Computed values

formula; space group; method; largest lasting moment of a d shell in the paramagnet [μB]; largest instantaneous moment of a d shell [μB]
Mo2V2S5Te3; Cm; PBEsol+DMFT; 0.387; 1.895
Mn2Se4Sn; Cmmm; PBEsol+DMFT; 4.462; 4.508